MoRu5 (space group P-62m); OFR2; conventional cell volume 82.27 Å³; number of formula units Z 1; volume per atom 13.71 Å³
KRb2Bi (space group F-43m); LDA; conventional cell volume (16 atoms) 627.6 Å³; volume per atom 39.23 Å³
CdPtAl5 (space group P4/mmm); PBEsol; conventional cell volume (7 atoms) 123.2 Å³
WSF4 (space group I4mm); r²SCAN+D4; conventional cell volume (12 atoms) 221.0 Å³
Hf3N (space group P6_322); PBEsol; conventional cell volume (8 atoms) 136.0 Å³; volume per atom 17.00 Å³
CsNpSe3 (space group Pm-3m); r²SCAN+rVV10; conventional cell volume (Z = 1) 164.3 Å³
VOSe (space group P1); r²SCAN+rVV10; conventional cell volume 1134 Å³; number of atoms in the cell 72
BaAlSnH (space group P3m1); r2SCAN; conventional cell volume (Z = 1) 98.08 Å³
LaRuSn3 (space group I4mm); PET-OMAD-S (machine-learned potential); conventional cell volume (Z = 2) 244.9 Å³; volume per atom 24.49 Å³
Cs2KMg2H7 (space group I4/mmm); r2SCAN; conventional cell volume 397.0 Å³; number of formula units Z 2; volume per atom 16.54 Å³
MgCdZn3S5 (space group R3m); PBEsol; conventional cell volume (hexagonal axes) 626.7 Å³; number of formula units Z 3
Y2Zn2Cd (space group P4/mbm); HSE06; conventional cell volume 231.5 Å³; number of formula units Z 2
TiMn6Ge6 (space group Immm); r2SCAN; conventional cell volume (26 atoms) 363.5 Å³
SrAg2SiSTe3 (space group Cm); MACE-MPA-0 (machine-learned potential); conventional cell volume (16 atoms) 492.7 Å³
La2SnSe (space group P4/mmm); r²SCAN+SOC; conventional cell volume 129.5 Å³; number of atoms in the cell 4
ScInC3N6 (space group Cm); PBEsol; conventional cell volume 245.7 Å³; number of atoms in the cell 22